{"compound": "alpha-tin", "observed": "C44 36.2 GPa (gray tin)", "method": "HSE06", "elastic constant C33 [GPa]": 69.5, "elastic constant C44 [GPa]": 34.1, "elastic constant C66 [GPa]": 34.1}